First-principles data

1. tetragonal CuBe$_{3}$ (I4/mmm, #139): linear response in PBEsol electron-phonon coupling λ 0.37
2. rock-salt TaC (Fm$\bar{3}$m, #225): linear response in PBEsol electron-phonon coupling λ 0.76 [observed: electron–phonon coupling constant = 0.62]
3. tetragonal Na$_{2}$Pb$_{5}$Sn (P4/mmm, #123): linear response in PBEsol electron-phonon coupling λ 1.04
4. trigonal LiNb$_{2}$S$_{4}$ (P$\bar{3}$m1, #164): linear response in PBEsol electron-phonon coupling λ 0.48
5. A15 Cr$_{3}$Ge: linear response in PBEsol electron-phonon coupling λ 0.41
6. rhombohedral La$_{4}$Th (R$\bar{3}$m, #166): linear response in PBEsol electron-phonon coupling λ 1.20
7. CaCuSi (P63/mmc): linear response in PBEsol electron-phonon coupling λ 0.46
8. hexagonal LiMg$_{2}$Al$_{2}$B$_{10}$ (P6/mmm, #191): linear response in r2SCAN electron-phonon coupling λ 0.43